First-principles data

compound & symmetry & system & method & remark & result \\
\hline
RbLuO2 & R-3m & - & r²SCAN shifted to the HSE06 gap & - & onset of direct absorption at 1 per μm 5.19 eV; calculated onset above band gap 0.17 eV; onset of direct absorption at 10 per μm 5.45 eV; direct absorption at 589 nm 0.00 per μm; efficiency of an ideal solar cell 0.5 μm thick by direct absorption 0.0 % \\
monoclinic Ba2LaRuO6 & C2/m, no. 12 & - & DFT (r2SCAN) & without LO-TO splitting & top optical phonon 741 cm⁻¹ \\
Sc5Co4Ni & P4/mmm & (110) surface, ending in Sc5Co4Ni over Sc5Co4Ni & DFT (r2SCAN) & - & surface energy 1.82 J/m² \\
hexagonal BaAgSi & P6_3/mmc, no. 194 & - & PET-OMat-S (machine-learned potential) & - & energy of formation -0.28 eV per atom \\
tetragonal Ta4GaAl & P4/mcc, no. 124 & - & DFT (r2SCAN) & - & interband ε2 (3 eV) 18; interband ε2 (5 eV) 10 \\
rhombohedral Au5Sn4Sb & R-3m, no. 166 & - & DFT (r2SCAN) & - & nearest neighbours (Au–Sn) 2.84 Å; nearest neighbours (Au–Sb) 2.85 Å \\
hexagonal WAl2 & P6_422, no. 181 & at 2 GPa & SG4 & - & volume 15.0 Å³ per atom \\
trigonal NiAlAsSe & P-3m1, no. 164 & - & r²SCAN+rVV10 & - & volume 20.2 Å³ per atom \\